formula; symmetry; method; remark; formation enthalpy [eV/atom]
DyTmAg2Te4; Cmm2; r2SCAN+rVV10; -; -1.06
Ba3PtGe3; C2/m; r2SCAN; -; -0.73
BaMg9Zn2; I41/amd; r2SCAN; -; -0.11
Sc2VIr5B2; P4/mbm; r2SCAN; -; -0.86
Mn2Zn3Sb4; P-3m1; r2SCAN+rVV10; -; -0.02
MgYInSiO6; R3; LDA; -; -2.98
Nb3HfO8; Pmmm; LDA; doubtful: it includes the strain energy of another functional's geometry; -3.18
Li4MnPdO6; C2; r2SCAN+U; -; -1.85
H8Co3P2O12; P21/c; HSE06; -; -1.60
CsKNa2S2; P4mm; r2SCAN+rVV10; -; -1.29
Mn3MoO6; R-3; r2SCAN+rVV10; -; -2.11
La3MnSe6; Cmc21; r2SCAN+rVV10; -; -1.87